Simulation summary

| crystal | symmetry | functional | remark | result |
|---|---|---|---|---|
| monoclinic V6Li3O16 | Pm | DFT (r2SCAN) | - | unit cell volume (Z = 1) 273.8 Å³ |
| trigonal Ta2Se3S | P3m1 | rev-vdW-DF2 | - | volume of the conventional unit cell 128.9 Å³; number of formula units Z 1 |
| orthorhombic PtTa | Cmcm | DFT (r2SCAN) | - | cell volume V 133.1 Å³; number of atoms in the cell 8 |
| trigonal NpCaNaCl6 | P-31c | r2SCAN+rVV10 | - | volume of the conventional unit cell 505.3 Å³; number of formula units Z 2; volume per atom 28.07 Å³ |
| La2FeVO6 | P4/mmm | MACE-MPA-0 (machine-learned potential) | - | unit cell volume 124.0 Å³; number of atoms in the cell 10 |
| ZrTiSn | P-62m | DFT (r2SCAN) | - | cell volume V 187.9 Å³; number of atoms in the cell 9 |
| Sc2LaAlO6 | R3 | DFT (r2SCAN) | - | volume of the unit cell (hexagonal axes) 359.6 Å³; number of atoms in the cell 30 |
| tetragonal Ba8O9 | I4/mmm | DFT (r2SCAN) | - | cell volume V (Z = 4) 1407 Å³ |
| orthorhombic Ni4CoLa | Cmmm | DFT-PBEsol | - | unit cell volume 164.6 Å³; number of formula units Z 2 |
| orthorhombic Hf2SnSiO8 | Cmm2 | r2SCAN+rVV10 | - | conventional cell volume 265.9 Å³; number of formula units Z 2; volume per atom 11.08 Å³ |
| orthorhombic Ir2TaScSb2 | Pmn21 | DFT-PBEsol | - | volume of the conventional unit cell (Z = 2) 240.3 Å³ |
| rhombohedral Rh3PtNa3O8 | R-3m | DFT (r2SCAN) | - | volume of the unit cell (hexagonal axes, Z = 3) 520.6 Å³ |
| monoclinic BiAgNa2O4 | P2/c | DFT (r2SCAN) | - | unit cell volume (16 atoms) 216.6 Å³; volume per atom 13.54 Å³ |
| SbAs7O12 | P1 | rev-vdW-DF2 | - | conventional cell volume (Z = 1) 304.3 Å³ |
| tetragonal PtK2 | I4/mcm | r2SCAN+rVV10 | - | unit cell volume (Z = 4) 372.2 Å³ |
| orthorhombic Sn2RhNi | Pnnm | DFT (r2SCAN) | - | unit-cell volume 145.5 Å³; number of formula units Z 2 |
| orthorhombic Pd5Fe2 | Immm | MACE-MPA-0 (machine-learned potential) | - | cell volume V 205.6 Å³; number of formula units Z 2; volume per atom 14.68 Å³ |
| rhombohedral SrRb4Cl6 | R-3c | r2SCAN+rVV10 | - | cell volume V (hexagonal axes) 2177 Å³; number of formula units Z 6 |
| tetragonal PdCs2Br5 | P4/mmm | r2SCAN+rVV10 | - | cell volume V 583.2 Å³; number of formula units Z 2 |
| trigonal Re2Pt2Se5Te3 | P3m1 | rev-vdW-DF2 | - | conventional cell volume 270.7 Å³; number of formula units Z 1; volume per atom 22.56 Å³ |
| tetragonal ZrNaRb2OF5 | I4mm | DFT (LDA) | - | volume of the conventional unit cell 307.9 Å³; number of formula units Z 2 |
| monoclinic ZrCa2TeO6 | C2/m | DFT-PBE | - | volume of the unit cell (20 atoms) 278.2 Å³ |
| tetragonal TaNaK2Te4 | I-42m | r2SCAN+rVV10 | - | unit cell volume 566.6 Å³; number of atoms in the cell 16; volume per atom 35.41 Å³ |
| trigonal VTiHfN3 | P3m1 | PET-OMAD-S (machine-learned potential) | - | cell volume (Z = 1) 58.49 Å³ |
| rhombohedral SbInF6 | R-3 | GAM | doubtful: it relaxed to a cell whose proportions differ from the given one's by over 8% | unit cell volume (hexagonal axes) 432.8 Å³; number of formula units Z 3 |
| CaTiPt2Ga | I-4m2 | PET-MAD-S 1.6 (machine-learned potential) | - | unit cell volume 192.2 Å³; number of formula units Z 2 |
| Sr3SSe2 | Immm | DFT (LDA) | - | unit cell volume 334.4 Å³; number of formula units Z 2 |
| monoclinic Mg2Sb3As | Cm | PET-OMAD-S (machine-learned potential) | - | unit cell volume 942.4 Å³; number of formula units Z 6; volume per atom 26.18 Å³ |
| trigonal Sn3Nb2SSe9 | P3m1 | r2SCAN+rVV10 | - | unit cell volume (15 atoms) 364.5 Å³ |
| VPd3 | Fmmm | DFT-PBEsol | - | unit-cell volume 224.3 Å³; number of atoms in the cell 16 |
| rhombohedral Cu2LuLaO6 | R32 | DFT (r2SCAN) | - | unit-cell volume (hexagonal axes) 330.2 Å³; number of formula units Z 3 |
| L12 Zn3Ti | Pm-3m | MACE-MPA-0 (machine-learned potential) | - | unit cell volume 60.69 Å³; number of atoms in the cell 4 |